Simulation summary

1. monoclinic CrTa₂Te₂Se₄ [No. 7]: r2SCAN+rVV10 Ta–Se nearest-neighbor distance 2.60 angstrom, Cr–Te nearest-neighbor distance 2.68 angstrom
2. orthorhombic Mg₃NiIr₂ [No. 65]: r2SCAN meta-GGA Mg–Ir nearest-neighbor distance 2.62 angstrom, Mg–Ni nearest-neighbor distance 2.66 angstrom